DFT results

[PBEsol] Cu4PbGeS4Se2 (Cm): cell volume = 485.0 Å³, number of atoms in the cell = 24
[WC] CaMgAgAuCd (C2221): volume of the unit cell = 441.3 Å³, number of formula units Z = 4, volume per atom = 22.07 Å³
[AM05] CsRbLa2O4 (P-6m2): cell volume V = 161.0 Å³, number of formula units Z = 1
[r2SCAN] IrCoAl2 (Fm-3m): volume of the unit cell = 199.6 Å³, number of atoms in the cell = 16
[SevenNet-0 (machine-learned potential)] GaAl3N4 (Pm): conventional cell volume (8 atoms) = 87.10 Å³
[r2SCAN] hexagonal MnPtGa (P63/mmc): cell volume (6 atoms) = 90.36 Å³
[r2SCAN] Nb4CoBe (I422): conventional cell volume (Z = 2) = 181.2 Å³
[r2SCAN+D3(BJ)+SOC] FrKNaSb (P-3m1): cell volume V (Z = 2) = 335.6 Å³